Calculated properties

## HgSr2O2Cl2 (C2/m, monoclinic), (001) biaxial strain, ε_∥ = +1%, ε_⊥ = 0
DFT-PBEsol results
energy relative to the unstrained cell: 1.089 meV/atom
mean in-plane stress, positive in tension: 0.784 GPa

## Pt2La2GeAs (P-6m2, hexagonal)
DFT-r2SCAN results
states at the Fermi level per eV per atom of its element (La 5d): 0.44
states at the Fermi level per eV per atom of its element (La 4f): 0.068
states at the Fermi level per eV per atom of its element (Pt 5d): 0.32
states at the Fermi level per eV per atom of its element (Ge 4s): 0.015
states at the Fermi level per eV per atom of its element (Ge 4p): 0.84
states at the Fermi level per eV per atom of its element (As 4s): 0.010

## Zn2STe (R3m, rhombohedral), +1% equibiaxial strain in (10-10)
GLLB-SC results
calculated smallest direct gap: 0.730 eV

## Au3Y2Si2 (C2/m, monoclinic)
DFT-r2SCAN results
formation energy: -0.71 eV/atom

## BiCoO5P (P21/c, monoclinic), T/K = 300
r2SCAN+U results
lattice thermal conductivity: 2.3 W/(m K)
isotopically pure lattice thermal conductivity: 2.3 W/(m K)
lattice thermal conductivity in 100 nm grains: 1.7 W/(m K)
lattice thermal diffusivity: 0.99 mm²/s
isochoric heat capacity: 2.32 MJ/(m³ K)
heat capacity weighted anharmonic linewidth percent of frequency: 2.9

## Hf3P (I-4, tetragonal), (110)-oriented surface, 15.0 Å thick layer
r2SCAN+SOC results
remark: doubtful: it includes the strain energy of another functional's geometry
surface energy: 2.02 J/m2

## Sn4AuAs3 (R3m, rhombohedral)
DFT-HSE06 results
calculated band gap with spin-orbit coupling: 0.00 eV

## Ta2Sb2S7 (Imm2), Ta vacancy, site 2a at 0 0 0, in the growth that favours it most
r2SCAN+rVV10 with HSE06 band edges results
remark: further charges may be stable
formation energy with Fermi level at valence band top (charge +1): 1.00 eV
formation energy with Fermi level at valence band top (charge -1): 1.67 eV
formation energy with Fermi level at valence band top (charge -3): 2.67 eV